BeNH (Pmn21) | HSE06 hybrid DFT | calculated band-gap energy 5.2 eV
Hg3Zn4Te7 (R3m), R3m order with 43% unlike pairs | HSE06 hybrid DFT | calculated band-gap energy 0.9 eV
AlSiP (#156) | HSE06 hybrid DFT | calculated band-gap energy 1.6 eV
YSiAsO₆ (#149) | r2SCAN meta-GGA | calculated band-gap energy 5.1 eV
C₇H₁₇NaO₁₀ (#4) | HSE06 hybrid DFT | calculated band-gap energy 6.5 eV
LaTiN₂ (#123), using the LaMoN₂ cell parameters | HSEsol+SOC | calculated band-gap energy 0.0 eV
Al2Hf2O7 (C2/m) | r2SCAN meta-GGA | calculated band-gap energy 4.3 eV
RbSrSb (#129), (100)-oriented surface, slab thickness = 8.4 Å | HSE06 hybrid DFT | calculated band-gap energy 1.1 eV
TiMo₃ (#71) | r2SCAN meta-GGA | calculated band-gap energy 0.0 eV
Y4O3N2 (Cmcm) | HSE06 hybrid DFT | calculated band-gap energy 2.2 eV
Pt (I4/mmm), (110) surface, 11.9 Å film | HSE06 hybrid DFT | calculated band-gap energy 0.0 eV; vs observed: bulk Pt (Fm-3m): band gap = 0 eV (a metal, no gap)
ordered Ba₂Sn₀.₇₅Ge₀.₂₅P₂ (#1), ε_biax = -2.4% in the (001) plane | DFT (PBEsol) | calculated band-gap energy 0.4 eV